Computed values

In experiments on CaMgSi2O6 (C2/c), the thermal conductivity is 4.95 W/(m K) (diopside, 298 K). Within Boltzmann equation in r2SCAN, diopside (CaMgSi2O6) in C2/c is found to have a wave-like tunneling fraction of the lattice thermal conductivity at 300 K calculated with r2SCAN of 7.20 %, a highest-to-lowest directional ratio of lattice thermal conductivity κ_l at 300 K obtained by solving the BTE with r2SCAN force constants of 1.82, a κ_lat along the lowest-conductivity axis (T = 300 K, BTE, r²SCAN) of 5.81 W m-1 K-1, a mean relative phonon linewidth at 300 K (r2SCAN) of 1.3 % and an orientation-averaged phonon thermal conductivity at 300 K from r²SCAN Boltzmann transport calculations of 7.74 W m-1 K-1.